DFT results

| Crystal | Symmetry | Case | Functional | Remark | Result |
|---|---|---|---|---|---|
| BaGa2Sb | P4mm | - | r²SCAN | - | mean density of states in a window of roughly ±0.2 eV centred on E_F 0.308 states/eV per atom; avg. Fermi velocity v_F 5.266 10⁵ m/s; direction-averaged Drude plasma frequency 3.037 eV; free-carrier plasma energy in the ab plane 3.681 eV; Drude plasma energy ħω_p along the c axis 0.756 eV; ρ_0λ averaged over transport directions 35.91 10⁻¹⁶ Ω m² |
| interface of KNbO3 with SrHfO3, (001) orientation, at the in-plane lattice constant of SrHfO3 | - | - | a dielectric-dependent hybrid with spin–orbit coupling | this method failed a lab check: barrier for electrons | conduction band offset E_c(second layer) − E_c(first layer) 2.992 eV |
| SiC | - | Ca migration by the interstitial mechanism, 4H, charge +2 | r²SCAN | this method missed its lab check | barrier height for (0 0 1) in-plane migration 2.72 eV |
| CaSn2Te4 | Cmcm | - | HSE06 | - | theoretical E_g 0.00 eV |
| PrNbO4 | C2/c | at 300 K | r²SCAN | - | median mean free path of heat-carrying phonons 11 nm; median phonon group velocity (heat-carrying modes) 2.9 km/s; median phonon scattering time for heat-carrying modes 3.5 ps |
| Ca4Pt4ZnCd | Pmmn | superlattice with 2/2 periodicity | r²SCAN | - | mean density of states in a window of roughly ±0.4 eV centred on E_F 0.376 states/eV per atom |
| Ag2SrO2 | C2/c | - | HSE06 | - | theoretical E_g 2.83 eV |
| lithium triniobate | P2_1/c | V_Nb[0], 4e (0.25, 0.75, 0.43), Nb-rich environment | r²SCAN | - | E_form 13.41 eV |